rhombohedral KYS2 (R3m); PET-OMAD-S (machine-learned potential); unit cell volume (hexagonal axes) 302.7 Å³; number of formula units Z 3
AlB2-type manganese diboride; optB88-vdW; volume of the unit cell (3 atoms) 23.11 Å³; volume per atom 7.703 Å³
monoclinic Co3Ni2Cu (C2/m); PBEsol; cell volume V 126.3 Å³; number of formula units Z 2
Heusler LiAg2Sn; r2SCAN; unit cell volume 289.9 Å³; number of formula units Z 4
thortveitite-type lutetium pyrosilicate; LDA; unit-cell volume (22 atoms) 269.8 Å³
cubic NbPt2Al (Fm-3m); BLYP; unit cell volume (16 atoms) 272.4 Å³; volume per atom 17.02 Å³
half-Heusler CuMnSb; PET-OMat-S (machine-learned potential) (remark: not the ground state); volume of the unit cell (12 atoms) 227.6 Å³
antifluorite lithium sulphide (Fm-3m); MACE-MPA-0+D3(BJ) (machine-learned potential); volume of the unit cell (12 atoms) 174.8 Å³